According to r²SCAN, the 197Au Mössbauer spectrum of Pd4AuSe8 (No. 216) has a quadrupole splitting (Au) of 0.00 mm/s.

At the HSE level, K2(O2)F2 (P21/c) shows a calculated least direct gap of 3.85 eV.